crystal  space group  theory  remark  result
Sr2AgIn  No. 225  r2SCAN  -  cell volume V 508.3 Å³; number of atoms in the cell 16
Hg2PbP2  No. 63  PBEsol  -  cell volume V 463.9 Å³; number of atoms in the cell 20
Ti3SbO2  No. 164  PET-OMat-S (machine-learned potential)  -  volume of the conventional unit cell (Z = 1) 78.52 Å³
Ba2Au4ZnGaIn2  No. 21  optB88-vdW  doubtful: it relaxed to a cell whose proportions differ from the given one's by over 8%  cell volume V 510.8 Å³; number of atoms in the cell 20
CsGaO2  No. 64  r2SCAN  -  unit cell volume 616.3 Å³; number of atoms in the cell 32
BaSnO2S  No. 123  r2SCAN+rVV10  -  volume of the conventional unit cell (5 atoms) 88.20 Å³; volume per atom 17.64 Å³
Cu2Sb-type MnAlGe  P4/nmm  PBEsol  -  unit cell volume 86.81 Å³; number of atoms in the cell 6
Zr5Ni3  No. 115  SevenNet-0 (machine-learned potential)  -  conventional cell volume 143.4 Å³; number of formula units Z 1
CdSnSb2  No. 122  PET-OMAD-S (machine-learned potential)  -  unit-cell volume (Z = 4) 547.8 Å³
La2BiSb  No. 123  LDA  -  unit cell volume (Z = 1) 134.9 Å³
Ru2Ni3Al5  Cmmm  r2SCAN  -  volume of the unit cell (Z = 2) 248.2 Å³
FeSb  No. 63  PET-OMat-S (machine-learned potential)  -  volume of the unit cell (8 atoms) 139.8 Å³
Hg2GaC  No. 14  r2SCAN  -  unit cell volume (Z = 8) 673.3 Å³
Mg2ZnBeTe4  No. 82  r2SCAN+rVV10  -  unit cell volume (16 atoms) 465.4 Å³; volume per atom 29.09 Å³
MgCdZnO3  P-3m1  r2SCAN  -  cell volume V (12 atoms) 127.8 Å³
Mg6S5Se  No. 156  MACE-MPA-0 (machine-learned potential)  -  conventional cell volume (12 atoms) 286.8 Å³
ordered CdTe0.25S0.75  No. 215  PBE  -  unit cell volume (8 atoms) 228.6 Å³
Sc5Re2C7  No. 65  r2SCAN  -  cell volume V 341.3 Å³; number of formula units Z 2
C7H5Bi  Pc  r2SCAN+rVV10  -  cell volume 304.9 Å³; number of formula units Z 2; volume per atom 11.73 Å³
Rb3Pa2S5Br2  No. 139  r2SCAN+rVV10  -  unit cell volume 772.6 Å³; number of atoms in the cell 24
CeTe2O6  P21/c  r2SCAN  -  unit cell volume 563.0 Å³; number of atoms in the cell 36
ReTcZn  No. 164  r2SCAN  -  unit cell volume 86.34 Å³; number of atoms in the cell 6
RbSnInCl6  No. 149  WC  -  unit-cell volume (9 atoms) 304.9 Å³
Cs4Mg2Pb2As3P  No. 42  HSE06  -  conventional cell volume 1666 Å³; number of atoms in the cell 48; volume per atom 34.70 Å³
Ti2CS2  No. 139  LDA  -  unit-cell volume 165.0 Å³; number of atoms in the cell 10
Zn2AsBr  No. 122  SevenNet-0 (machine-learned potential)  -  unit cell volume 426.4 Å³; number of formula units Z 4
SrRhCoSi2  I-4m2  PBEsol  -  unit-cell volume (Z = 2) 166.6 Å³
Ca5Pd3Te2  No. 63  r2SCAN  -  volume of the unit cell 1091 Å³; number of atoms in the cell 40
Hf2CuIr  No. 225  r2SCAN-L  -  cell volume (Z = 4) 275.6 Å³; volume per atom 17.23 Å³
CaTaN2  No. 166  PBEsol  -  conventional cell volume (hexagonal axes, Z = 3) 141.5 Å³; volume per atom 11.79 Å³
MgFe11O16  No. 25  PBE+U  -  conventional cell volume (28 atoms) 316.4 Å³
L21 Fe2VSn  -  PET-OMATPES (a learned potential that was trained on r2SCAN), at its own relaxed structure and not DFT's  -  cell volume V 233.9 Å³; number of formula units Z 4